With vdW-DF3-opt2, we obtain for CuNb8Si2S16F6 (P3m1) a magnetization M of 0.00 μB/atom. Calculations on RbReCl6 (C2/c) with r²SCAN+rVV10 yield an absolute local spin moment on Re including SOC of 1.20 Bohr magnetons and a total spin magnetic moment with spin-orbit coupling of 1.94 μB per formula unit. Calculations on Mn2Fe3AlS8 (R-3m) with PET-OMat-S (machine-learned potential) yield an elastic stiffness c44 of 34.50 GPa, a ν_VRH of 0.321, a polycrystalline longitudinal elastic wave velocity v_l of 5.492 km s⁻¹, a transverse sound velocity v_t of the polycrystalline aggregate of 2.820 km s⁻¹ and an elastic-constant Debye temperature T_D of 367.5 K. Calculations on NaBiTeS (P4/nmm) with HSE06 yield a theoretical smallest direct band-gap energy E_g,dir of 1.14 eV and a theoretical band gap including spin-orbit coupling of 0.27 eV. With r²SCAN shifted to the HSE06 gap, we obtain for LuP5O14 (C2/c) an energy at which direct absorption first reaches 1 per micrometre of 8.34 eV, a theoretical absorption onset energy minus bandgap of 0.87 eV, an energy at which direct absorption first reaches 10 per micrometre of 8.93 eV, a coefficient of direct absorption for 589 nm light of 0.00 per μm and an ideal solar cell efficiency η (thickness L = 0.5 μm, direct absorption) of 0.0 %. Calculations on BaCuScSeS2 (Cmcm) with r2SCAN yield an average phonon frequency of the Ba atoms of 82 cm-1, an average phonon frequency of the Cu atoms of 127 cm-1, an average phonon frequency of the Sc atoms of 186 cm-1, an average phonon frequency of the Se atoms of 158 cm-1 and an average phonon frequency of the S atoms of 220 cm-1. With r²SCAN+U, we obtain for MnNbO4 (C2/m) a mean atomic spin moment of manganese including its induced spin density of 4 Bohr magnetons. With HSE06, we obtain for InScCu2O2Te2 (P4mm) (remark: without LO-TO splitting) a highest optical phonon frequency at Γ of 506 cm-1. With MACE-MPA-0 (machine-learned potential), we obtain for TaW3Ni2 (Fmm2) a bulk elastic modulus of 268 GPa. With r²SCAN + SOC, we obtain for CoNi2Ir (P2/m) a total spin magnetisation (μ₀M_spin) of 0.96 T. With HSE06, we obtain for the (010) facet of CaMg3Zn (P21/m) (slab thickness = 6.4 Å) a theoretical band gap E_g of 0.00 eV. Calculations on RaMnOsO6 (C2) with r²SCAN+U yield a heat of formation of -1.93 eV atom⁻¹. Calculations on RaNpS3 (Pnma) with r²SCAN+rVV10 yield a magnetization M of 0.60 μB/atom. With r2SCAN, we obtain for AgBC4N4 (P-43m) (+2.25% uniaxial strain along [111], other dimensions held) (remark: without LO-TO splitting) a highest optical phonon frequency at Γ of 2314 cm-1. Calculations on electrons in InSiTe3 (C2/m) with r²SCAN + SOC (remark: The undoped crystal's own electrons and holes change the coefficient by 10 μV/K or more up to 10¹⁸ per cm³ at 600 K and up to 10¹⁹ at 900 K, and the second set's often at heavier doping and lower temperature too. Those values hang on the gap, and on giving electrons and holes the same relaxation time. r2SCAN usually makes a gap too narrow. HSE06 gives these bands a gap of 0.91 eV) yield a peak thermoelectric power factor per relaxation time at room temperature of 8.4 ×10¹⁰ W/(m K² s), a peak thermoelectric power factor per relaxation time at 600 K of 24 ×10¹⁰ W/(m K² s) and a peak thermoelectric power factor per relaxation time at 900 K of 39 ×10¹⁰ W/(m K² s). Calculations on the F_O defect (5-fold site) in Mg6FeO8 (Fm-3m) (1-in-16 replacement) with PBEsol yield a mean density of states in a window of roughly ±0.4 eV centred on E_F of 0.252 states/eV per atom, an electron spin polarization in an energy window around E_F of -95.70 %, a total magnetization of the cell of 5 Bohr magnetons and a largest atomic spin magnetic moment of 2.648 Bohr magnetons. Calculations on NiAs-type platinum monobismuthide (P63/mmc) with r2SCAN yield a T_c (μ* = 0.10) of 1.2 K and a T_c (μ* = 0.16) of 0.40 K. Calculations on Ti3Se4 (P63/m) with r2SCAN yield a G of 41 GPa and an E of 98 GPa. Calculations on V2CoRh5 (Pbam) with r2SCAN yield a magnitude of C_Q(Co) of 32.1 MHz and a position of the highest-frequency peak in the cobalt NQR spectrum of 6.85 MHz. Calculations on Eu(OH)Br·2H2O (P4/nmm) with r²SCAN+rVV10 yield an n-type DOS effective mass of 0.26 m₀, an effective density of states for electrons at room temperature of 3.4e+18 cm^-3, an energy separation to the next conduction band of the same spin of 0.42 eV, an energy distance to the bottom of the conduction band of opposite spin of 0.22 eV, a valence band DOS mass of 39 m₀ and an effective density of states in the valence band at room temperature of 6.1e+21 cm^-3. Calculations on the (100) facet of nickel selenite (NiSeO3) (Pnma) (outermost layer 2 O, subsurface O) with r²SCAN+U yield an O surface-atom displacement along the outward normal, referenced to the slab center of -0.10 Å. With r2SCAN, we obtain for SiPS (Pnma) a density of 1.94 g cm⁻³ and a cohesive energy E_c of 4.06 eV atom⁻¹. Calculations on a film of Pb2O3(100) on CaTiO3(001) with r²SCAN+rVV10 with HSE06 band edges yield a valence-band offset (Pb2O3 minus CaTiO3) of 1.43 eV and a conduction-band offset (Pb2O3 minus CaTiO3) of -0.506 eV. Calculations on Nb3Fe8Sn (P3m1) with r2SCAN yield a heat of formation of -0.02 eV atom⁻¹.